Computed values

formula; space group; theory; remark; result
Ni2Pt4VTa; C222; PBEsol+DMFT; -; Sommerfeld parameter γ 17.488 mJ/(mol K²)
Ga5Ti2; P4/mbm; PBEsol+DMFT; -; Sommerfeld parameter γ 11.256 mJ/(mol K²)
amorphous (SnO2)0.682(Ga2O3)0.176(WO3)0.141; -; r2SCAN+rVV10; a learned potential made the glass; "vibrational entropy at 300 K 2.33 k_B per atom; zero-point energy per atom 70.9 meV per atom"
Fe7Co; Im-3m; r2SCAN; -; "vib. entropy (50 K) 8.0 J/(mol K); vib. entropy (100 K) 44.8 J/(mol K); vib. entropy (200 K) 134.4 J/(mol K); vib. entropy (298 K) 202.4 J/(mol K); vib. entropy (600 K) 334.4 J/(mol K); vib. entropy (1000 K) 434.4 J/(mol K)"
NH4AuI3; P-1; r2SCAN+rVV10; -; "E_above_hull 8 meV per atom; cohesive energy 2.82 eV atom⁻¹; N(EF) 0.07 per eV per atom; γ_band 1.53 mJ/(mol K²); density 5.15 g/cc; heat of formation with spin-orbit effects included -0.329 eV atom⁻¹"
Au5Zr; P-62m; r2SCAN; -; "E_above_hull 54 meV per atom; cohesive energy 4.13 eV atom⁻¹; N(EF) 0.64 per eV per atom; γ_band 9.12 mJ/(mol K²); density 16.48 g/cc; heat of formation with spin-orbit effects included -0.350 eV atom⁻¹"
InAgTi; C2/m; PBEsol+DMFT; -; Sommerfeld parameter γ 14.178 mJ/(mol K²)
Ga2AuSc; Cmcm; r2SCAN; -; "E_above_hull 4 meV per atom; cohesive energy 3.90 eV atom⁻¹; N(EF) 0.40 per eV per atom; γ_band 3.76 mJ/(mol K²); density 9.01 g/cc; heat of formation with spin-orbit effects included -0.640 eV atom⁻¹"
Sb2AsP; R3m; r2SCAN+rVV10; -; "E_above_hull 73 meV per atom; cohesive energy 2.98 eV atom⁻¹; N(EF) 0.07 per eV per atom; γ_band 0.68 mJ/(mol K²); density 5.82 g/cc; heat of formation with spin-orbit effects included 0.070 eV atom⁻¹"
Bi2ZnPd9; P4/mmm; r2SCAN; -; "E_above_hull 1 meV per atom; cohesive energy 3.87 eV atom⁻¹; N(EF) 0.29 per eV per atom; γ_band 8.2 mJ/(mol K²); density 12.24 g/cc; heat of formation with spin-orbit effects included -0.247 eV atom⁻¹"
TaSc2N3; Pnma; r2SCAN; -; "E_above_hull 85 meV per atom; cohesive energy 6.95 eV atom⁻¹; N(EF) 0.25 per eV per atom; γ_band 3.48 mJ/(mol K²); density 7.95 g/cc; heat of formation with spin-orbit effects included -1.887 eV atom⁻¹"
RuFe2Ge; Pmmm; r2SCAN; -; "E_above_hull 98 meV per atom; cohesive energy 4.95 eV atom⁻¹; N(EF) 0.46 per eV per atom; γ_band 4.36 mJ/(mol K²); density 9.26 g/cc"
VIr3; Pm-3m; r2SCAN; -; "vib. entropy (50 K) 9.6 J/(mol K); vib. entropy (100 K) 41.2 J/(mol K); vib. entropy (200 K) 95.6 J/(mol K); vib. entropy (298 K) 132.4 J/(mol K); vib. entropy (600 K) 200.4 J/(mol K); vib. entropy (1000 K) 250.8 J/(mol K)"
Ba2AuSn; P21/m; r2SCAN; -; "E_above_hull 73 meV per atom; cohesive energy 3.43 eV atom⁻¹; N(EF) 0.60 per eV per atom; γ_band 5.68 mJ/(mol K²); density 6.58 g/cc; heat of formation with spin-orbit effects included -0.746 eV atom⁻¹"
ZrLa3As4; Cmmm; r2SCAN+rVV10; -; "E_above_hull 53 meV per atom; cohesive energy 5.53 eV atom⁻¹; N(EF) 0.27 per eV per atom; γ_band 5.04 mJ/(mol K²); density 6.30 g/cc"
Mg2YLa8; C2/m; r2SCAN; -; "E_above_hull 51 meV per atom; cohesive energy 3.55 eV atom⁻¹; N(EF) 1.13 per eV per atom; γ_band 29.3 mJ/(mol K²); density 5.27 g/cc"